Calculated properties

rev-vdW-DF2 run on Pd2AgSn (Fm-3m), (110) surface, 9.0 Å film finished: vacuum work function = 4.91 eV
hybrid DFT (HSE06) run on WMn2Si (Fm-3m), (110) surface, 10.1 Å film (remark: doubtful) finished: vacuum work function = 4.63 eV
optPBE-vdW run on CaY2Ag6 intermetallic (No. 191), (10-10) face, 21.0 Å slab finished: vacuum work function = 3.97 eV